crystal & space group & case & theory & result \\
\hline
Sc2GeO5 & C2/c & holes & HSE06 + spin-orbit coupling & 600 K Seebeck coefficient when doped to 1e+18 carriers per cubic centimeter 754 μV/K; 600 K Seebeck coefficient when doped to 1e+19 carriers per cubic centimeter 556 μV/K; 600 K Seebeck coefficient when doped to 1e+20 carriers per cubic centimeter 357 μV/K; 600 K Seebeck coefficient when doped to 1e+21 carriers per cubic centimeter 150 μV/K \\
tetragonal Os$_{4}$PrB$_{4}$ & P4$_{2}$/n & - & DFT-r2SCAN & Pr 5d partial density of states at the Fermi level per eV per Pr atom 0.30; Os 5d partial density of states at the Fermi level per eV per Os atom 1.20; B 2p partial density of states at the Fermi level per eV per B atom 0.18 \\
CaZnBi & C2/m & - & r²SCAN+rVV10 & main component V$_{zz}$ of the EFG tensor at Ca -0.78 ×10²¹ V/m²; asymmetry parameter of the electric field gradient at Ca 0.54; abs(C$_{Q}$) for Ca 0.771 MHz; highest zero-field quadrupole resonance frequency of the Ca nuclei 0.160 MHz; main component V$_{zz}$ of the EFG tensor at Zn 5.31 ×10²¹ V/m²; asymmetry parameter of the electric field gradient at Zn 0.78 \\
monoclinic HgAg$_{2}$GeTe$_{2}$S$_{2}$ & C2 & hole carriers & HSE06 + spin-orbit coupling & 900 K Seebeck coefficient when doped to 1e+18 carriers per cubic centimeter 378 μV/K; 900 K Seebeck coefficient when doped to 1e+19 carriers per cubic centimeter 482 μV/K; 900 K Seebeck coefficient when doped to 1e+20 carriers per cubic centimeter 300 μV/K; 900 K Seebeck coefficient when doped to 1e+21 carriers per cubic centimeter 140 μV/K \\
Pm-3m Ca3BiN(110) on Pm-3m SrTiO3(110) & - & - & r²SCAN+rVV10 & work of separation 0.868 J m⁻²; shortest distance across the interface 2.28 Å \\
monoclinic CoLi$_{2}$GeO$_{4}$ & Pc & - & DFT-HSE06 & maximum absolute site-projected moment within Co spheres 2.51 μ_B \\
MgMn3O7 & R-3 & at 300 K & r²SCAN+U & grain-interior phonon thermal conductivity parallel to a at 100 nm grain size 21 W/mK; lattice contribution to the thermal conductivity along b within one grain of size 100 nm 21 W/mK; phonon thermal conductivity in the c direction inside one 100 nm grain 4.2 W/mK \\
BiAs & Pnma & - & DFT-r2SCAN & ΔE$_{f}$ 0.01 eV per atom \\
HfZrGa2 & I-4m2 & - & DFT-r2SCAN & G-modulus 84.8 GPa; Young's modulus E 208 GPa; Poisson's ratio (μ) 0.23; ρ 9.03 g cm⁻³; inverse volume compressibility 128 GPa; A$_{U}$ 0.51 \\
orthorhombic BiPd$_{5}$Sc$_{6}$ & Immm & - & DFT-r2SCAN & D(E$_{F}$) with spin-orbit interaction 0.52 per eV per atom \\
hexagonal NiMoP (20-21) surface & P-62m & no spin & DFT-r2SCAN & surface energy γ 2.12 J m⁻² \\
Sc6RuIn2 & P-62m & - & DFT-r2SCAN & μ$_{0M}$ 0.094 T; P(E$_{F}$) 34 % \\
tetragonal indium(III) sulfide & - & - & DFT-r2SCAN & max. phonon frequency 365 1/cm; average phonon frequency 191 1/cm; Debye temperature from the mean phonon frequency 366 K; largest gap in the vibrational density of states (VDOS) 7 1/cm; zero-point energy 35.4 meV per atom; gravimetric heat capacity at constant volume (298 K) 0.352 J/(g K) \\
orthorhombic Sc$_{6}$TeSe & Amm2 & +3% biaxial strain in the (001) plane & PET-OMAD-S (machine-learned potential) & E$_{strained}$ − E$_{unstrained}$ 14.71 meV per atom; mean in-plane stress (negative in compression) 3.520 GPa \\
cubic La$_{4}$N & Pm-3m & - & r²SCAN+rVV10 & net spin moment 0.00 Bohr magnetons per atom \\
hexagonal In$_{2}$Ca & P6$_{3}$/mmc & mobile electrons & HSE06 + spin-orbit coupling & peak relaxation-time-normalized power factor at 300 K 5.1 ×10¹⁰ W/(m K² s); peak relaxation-time-normalized power factor at 600 K 18 ×10¹⁰ W/(m K² s); peak relaxation-time-normalized power factor at 900 K 36 ×10¹⁰ W/(m K² s) \\